Computed values

ordered CsGeTe0.5Se0.5S2 in P1, triclinic by r2SCAN+D3(BJ)-ATM (remark: doubtful: it includes the strain energy of another functional's geometry) → alloy formation enthalpy from the P1 parent compounds CsGeTeS2 and CsGeSeS2 5.703 meV atom⁻¹